Simulation summary

- HgCuK₂F₆ (I4/m, no. 87): r2SCAN Cu spin moment magnitude (with SOC) 0.76 μ_B, net spin magnetic moment including spin–orbit interaction 1.00 μB per formula unit